Simulation summary

TiGa2ZnN4 (P-42m, tetragonal) was studied in DFT-r2SCAN, where its density equals 5.50 g/cm³, its decomposition energy (negative if stable) equals 50 meV atom⁻¹ and its E_coh equals 4.68 eV atom⁻¹.
Au2NiCa (Cmcm, orthorhombic) was studied in DFT-r2SCAN, where its density equals 11.06 g/cm³, its decomposition energy (negative if stable) equals 132 meV atom⁻¹, its E_coh equals 3.84 eV atom⁻¹ and its DOS at E_F equals 0.50 per eV per atom.
Ir6Mn6Tc (Pmmm, orthorhombic) was studied in DFT-r2SCAN, where its density equals 14.60 g/cm³, its decomposition energy (negative if stable) equals 68 meV atom⁻¹, its E_coh equals 5.63 eV atom⁻¹ and its DOS at E_F equals 0.66 per eV per atom.
WBr2Cl (Fddd, orthorhombic) was studied in r²SCAN+U, where its density equals 5.34 g/cm³ and its decomposition energy (negative if stable) equals -9 meV atom⁻¹.
Cd5Mg2Te2Se5 (Imm2, orthorhombic) was studied in DFT-r2SCAN, where its density equals 5.03 g/cm³ and its decomposition energy (negative if stable) equals 17 meV atom⁻¹.
Within DFT-r2SCAN, La3GeN (P4/mmm) is found to have a density of 6.78 g/cm³, an E_coh of 5.06 eV atom⁻¹ and a DOS at E_F of 0.477 per eV per atom.
Within DFT-PBE, Ir4Ru3Fe (Cmmm, orthorhombic) is found to have a density of 16.83 g/cm³, a decomposition energy (negative if stable) of 30 meV atom⁻¹, an E_coh of 6.85 eV atom⁻¹ and a DOS at E_F of 1.02 per eV per atom.
Within r²SCAN+rVV10, KNi2Te2 (I4/mmm) (no spin) is found to have a density of 5.86 g/cm³, an E_coh of 3.59 eV atom⁻¹ and a DOS at E_F of 0.945 per eV per atom.
Within DFT-r2SCAN, NaBaH3 (Pm-3m) is found to have a density of 3.54 g/cm³, a decomposition energy (negative if stable) of 31 meV atom⁻¹ and an E_coh of 2.49 eV atom⁻¹.
Within r²SCAN+U, W3Mg2Gd2O14 (C2, monoclinic) is found to have a density of 7.31 g/cm³ and a decomposition energy (negative if stable) of 70 meV atom⁻¹.
Within DFT-r2SCAN, Al2LuLaO6 (Pmn21, orthorhombic) is found to have a density of 7.34 g/cm³, a decomposition energy (negative if stable) of 44 meV atom⁻¹ and an E_coh of 6.82 eV atom⁻¹.
Within DFT-PBE, Co3RhN (Pm-3m) is found to have a density of 8.99 g/cm³, a decomposition energy (negative if stable) of 86 meV atom⁻¹, an E_coh of 5.13 eV atom⁻¹ and a DOS at E_F of 1.30 per eV per atom.
Within DFT-r2SCAN, CoMnVB2 (Imm2, orthorhombic) is found to have a density of 6.83 g/cm³, an E_coh of 5.50 eV atom⁻¹ and a DOS at E_F of 0.50 per eV per atom.
PbGaBaH (P3m1, trigonal) was studied in r²SCAN+rVV10, where its density equals 7.00 g/cm³, its decomposition energy (negative if stable) equals 24 meV atom⁻¹, its E_coh equals 3.25 eV atom⁻¹ and its DOS at E_F equals 0.00 per eV per atom.
Within DFT-r2SCAN, NbRb2SbO6 (P21/m, monoclinic) is found to have a density of 4.30 g/cm³ and an E_coh of 4.93 eV atom⁻¹.
Within DFT-r2SCAN, tetragonal TiH2 is found to have a density of 3.89 g/cm³, a decomposition energy (negative if stable) of -64 meV atom⁻¹, an E_coh of 3.66 eV atom⁻¹ and a DOS at E_F of 0.29 per eV per atom. In the lab, it shows a density of 3.9 g/cm³ (tetragonal). In the lab, TiH2 (phase not stated) shows a cohesive energy of 3.59 eV per atom.
Cr3InSe2S4 (Imm2, orthorhombic) was studied in DFT-r2SCAN, where its density equals 4.53 g/cm³, its decomposition energy (negative if stable) equals 4 meV atom⁻¹ and its E_coh equals 3.91 eV atom⁻¹.
MgSrSi (P-62m, hexagonal) was studied in LAK, where its density equals 3.04 g/cm³ and its DOS at E_F equals 0.01 per eV per atom.
Ag2SbTeO7 (Imma, orthorhombic) was studied in DFT-r2SCAN, where its density equals 6.96 g/cm³, its decomposition energy (negative if stable) equals 45 meV atom⁻¹, its E_coh equals 3.64 eV atom⁻¹ and its DOS at E_F equals 0.14 per eV per atom.
Within DFT-r2SCAN, antifluorite Na2Te is found to have a density of 2.99 g/cm³, a decomposition energy (negative if stable) of -217 meV atom⁻¹ and an E_coh of 2.60 eV atom⁻¹. Measurements on it find a density of 2.9 g/cm³ and a cohesive energy of 2.52 eV per atom (heats of formation).
Ni3TaSe4 (P-43m) was studied in r²SCAN+rVV10, where its density equals 6.84 g/cm³, its E_coh equals 4.71 eV atom⁻¹ and its DOS at E_F equals 0.32 per eV per atom.
PdY2Ge6 (Amm2, orthorhombic) was studied in DFT-r2SCAN, where its density equals 6.64 g/cm³, its decomposition energy (negative if stable) equals 85 meV atom⁻¹, its E_coh equals 4.48 eV atom⁻¹ and its DOS at E_F equals 0.23 per eV per atom.
CuSi2P3 (Imm2) was studied in DFT-PBE, where its density equals 3.23 g/cm³, its decomposition energy (negative if stable) equals -69 meV atom⁻¹, its E_coh equals 4.07 eV atom⁻¹ and its DOS at E_F equals 0.08 per eV per atom.
Within r²SCAN+U, NiSeO4 (Cmcm, orthorhombic) is found to have a density of 4.77 g/cm³ and a decomposition energy (negative if stable) of -79 meV atom⁻¹. As measured, it has a density of 4.808 g/cm³ (NiSO4 type, 298 K, X-ray density, X-ray powder diffraction).